DFT results

At the r2SCAN with spin–orbit coupling level, Ta2NiSe7 (space group C2/m) (remark: The undoped crystal's own electrons and holes change the coefficient by 10 μV/K or more up to 10²⁰ per cm³ at 300 K, up to 10²¹ at 600 K and up to 10²¹ at 900 K, and the second set's often at heavier doping and lower temperature too. Those values, of which some even have their sign reversed, hang on the overlap, and on giving electrons and holes the same relaxation time. r2SCAN can close a real gap. HSE06 gives these bands no gap) shows a undoped carriers of each sign (300 K) of 2.4e+20 per cm³, a undoped carriers of each sign (600 K) of 2.9e+20 per cm³ and a undoped carriers of each sign (900 K) of 3.6e+20 per cm³.
At the r2SCAN with spin–orbit coupling level, AgBiS₃Sn (space group P2₁/m) (remark: The undoped crystal's own electrons and holes change the coefficient by 10 μV/K or more up to 10¹⁸ per cm³ at 900 K, and the second set's often at heavier doping and lower temperature too. Those values hang on the gap, and on giving electrons and holes the same relaxation time. r2SCAN usually makes a gap too narrow. HSE06 gives these bands a gap of 1.23 eV) shows a undoped carriers of each sign (600 K) of 1.5e+16 per cm³ and a undoped carriers of each sign (900 K) of 6.9e+17 per cm³.
According to r2SCAN with spin–orbit coupling, ordered AgGaTe₁.₅Se₀.₅ (space group C2) (remark: The undoped crystal's own electrons and holes change the coefficient by 10 μV/K or more up to 10¹⁸ per cm³ at 900 K, and the second set's often at heavier doping and lower temperature too. Those values hang on the gap, and on giving electrons and holes the same relaxation time. r2SCAN usually makes a gap too narrow. HSE06 gives these bands a gap of 1.11 eV) has a undoped carriers of each sign (600 K) of 1.3e+16 per cm³ and a undoped carriers of each sign (900 K) of 2.5e+17 per cm³.
According to HSE06 with spin–orbit coupling, Bi4SeS5 (space group C2/m) has a undoped carriers of each sign (300 K) of 4.6e+15 per cm³, a undoped carriers of each sign (600 K) of 1.2e+18 per cm³ and a undoped carriers of each sign (900 K) of 1.1e+19 per cm³.
According to r2SCAN with spin–orbit coupling, Ca2Zn2P3 (space group C2/m) (remark: The undoped crystal's own electrons and holes change the coefficient by 10 μV/K or more up to 10¹⁸ per cm³ at 600 K and up to 10¹⁹ at 900 K, and the second set's often at heavier doping and lower temperature too. Those values hang on the gap, and on giving electrons and holes the same relaxation time. r2SCAN usually makes a gap too narrow. HSE06 gives these bands a gap of 0.98 eV) has a undoped carriers of each sign (300 K) of 3.2e+14 per cm³, a undoped carriers of each sign (600 K) of 2.7e+17 per cm³ and a undoped carriers of each sign (900 K) of 3.2e+18 per cm³.
According to r2SCAN with spin–orbit coupling, BaCa₂Te₃ (space group P-3m1) has a undoped carriers of each sign (900 K) of 5.2e+15 per cm³.
According to r2SCAN with spin–orbit coupling, In₂O₇Zn₄ (space group P6₃/mmc) (remark: The undoped crystal's own electrons and holes change the coefficient by 10 μV/K or more up to 10¹⁸ per cm³ at 900 K, and the second set's often at heavier doping and lower temperature too. Those values hang on the gap, and on giving electrons and holes the same relaxation time. r2SCAN usually makes a gap too narrow) has a undoped carriers of each sign (900 K) of 1.2e+17 per cm³.
According to HSE06 with spin–orbit coupling, PtSiSr (space group P2₁3) has a undoped carriers of each sign (300 K) of 1.1e+21 per cm³, a undoped carriers of each sign (600 K) of 1.1e+21 per cm³ and a undoped carriers of each sign (900 K) of 1.1e+21 per cm³.
According to HSE06 with spin–orbit coupling, ordered Hg₀.₅Cd₀.₅Te (space group P3m1) has a undoped carriers of each sign (300 K) of 1.8e+15 per cm³, a undoped carriers of each sign (600 K) of 1.7e+17 per cm³ and a undoped carriers of each sign (900 K) of 1.1e+18 per cm³.
According to r2SCAN with spin–orbit coupling, Cu₂InO₄Y (space group P-3m1) (remark: The undoped crystal's own electrons and holes change the coefficient by 10 μV/K or more up to 10¹⁸ per cm³ at 600 K and up to 10¹⁹ at 900 K, and the second set's often at heavier doping and lower temperature too. Those values, of which some even have their sign reversed, hang on the gap, and on giving electrons and holes the same relaxation time. r2SCAN usually makes a gap too narrow. HSE06 gives these bands a gap of 1.89 eV) has a undoped carriers of each sign (600 K) of 5e+16 per cm³ and a undoped carriers of each sign (900 K) of 1.5e+18 per cm³.
At the r2SCAN with spin–orbit coupling level, BiOSbSr₄ (space group I4mm) (remark: The undoped crystal's own electrons and holes change the coefficient by 10 μV/K or more up to 10¹⁸ per cm³ at 900 K, and the second set's often at heavier doping and lower temperature too. Those values hang on the gap, and on giving electrons and holes the same relaxation time. r2SCAN usually makes a gap too narrow. HSE06 gives these bands a gap of 1.11 eV) shows a undoped carriers of each sign (600 K) of 2e+15 per cm³ and a undoped carriers of each sign (900 K) of 9.4e+16 per cm³.
At the HSE06 with spin–orbit coupling level, NaNbSe₂ (space group P6₃/mmc) shows a undoped carriers of each sign (600 K) of 9.2e+15 per cm³ and a undoped carriers of each sign (900 K) of 4.4e+17 per cm³.